| Formula | Space group | System | Method | Remark | Result |
|---|---|---|---|---|---|
| In4Sn5 | C2/m | - | r2SCAN meta-GGA | - | L* 94; CIELAB a* -1; b* -1; C* (CIELAB color) 2 |
| LaYRhCu | Amm2 | - | r2SCAN meta-GGA | - | reflectance at a wavelength of 450 nm 50 %; reflectance at a wavelength of 550 nm 49 %; reflectance at a wavelength of 633 nm 55 %; reflectance at a wavelength of 650 nm 55 % |
| Rh2Cu2Zn3 | R-3m | - | r2SCAN meta-GGA | - | average atomic basin volume of rhodium from Bader analysis 16.4 Å3; average atomic basin volume of copper from Bader analysis 12.1 Å3; average atomic basin volume of zinc from Bader analysis 11.1 Å3 |
| Nb/AlP(001) | - | - | r2SCAN meta-GGA | - | specific interfacial energy -0.28 J m⁻² |
| Ru2Ir | P-6m2 | - | PBEsol+DMFT | - | largest local d moment surviving at long times in the paramagnet 0.110 μB; highest instantaneous on-site magnetic moment of the d electrons 1.585 μB; quasiparticle mass enhancement factor m*/m_b 1.124 |
| Cd4Se3Te | P-4m2 | bismuth on the selenium site (site 2 of 2), 1 out of 12 | r2SCAN meta-GGA | - | unit cell dimension a 4.412 Å; cell length c 12.69 Å; mean distance between the dopant and its 4 nearest neighbours 2.845 Å; atomic volume change ΔΩ/Ω_0 1.659 % |
| Rb2ReI2Cl4 | C2/m | - | HSE06 hybrid DFT | - | calculated bandgap energy 2.8 eV |
| 2H-molybdenum(IV) sulfide | - | - | r²SCAN with spin–orbit coupling | The undoped crystal's own electrons and holes change the coefficient by 10 μV/K or more up to 10¹⁸ per cm³ at 900 K, and the second set's often at heavier doping and lower temperature too. Those values hang on the gap, and on giving electrons and holes the same relaxation time. r2SCAN usually makes a gap too narrow. HSE06 gives these bands a gap of 1.42 eV | σ/τ (undoped, 600 K) 0.00044 ×10¹⁸ per Ω m s; σ/τ (undoped, 900 K) 0.022 ×10¹⁸ per Ω m s |
| Sc2HfC2 | R-3m | - | r2SCAN meta-GGA | - | density of states at the Fermi level 0.41 per eV per atom |
| strontium plutonate | Imma | - | HSE06 hybrid DFT | - | calculated minimum direct band gap 3.09 eV |
| AgBi2Se3Cl | P21/m | N on Se's site, site 2e at 0.05 0.25 0.15 | HSE06 hybrid DFT | - | (0/-) defect level above the top of the valence band 0.00 eV; (0/-) defect level below the bottom of the conduction band 1.10 eV |
| ZnVP2O7 | P21/c | (110) surface plane, terminated by O over O and ZnVO5 | r²SCAN+U | - | surface energy γ 0.8 J m⁻² |